DFT results

CdTiO3 (Pna21); r²SCAN; convex hull distance ΔE_hull: 26 meV per atom; cohesive energy Ec: 5.38 eV atom⁻¹; volumetric mass density: 6.27 g/cm^3 [lab value: CdTiO3 (orthorhombic, Pnma): density = 6.5 g/cm³ (298 K)]
A-type lanthanum sesquioxide, F–vacancy complex (F(O)–v(La)); r²SCAN (remark: the host may rearrange around F_O–v_La(0); F_O–v_La can rearrange into a lower defect); metastable acceptor level (0/-) above Ev: 0.97 eV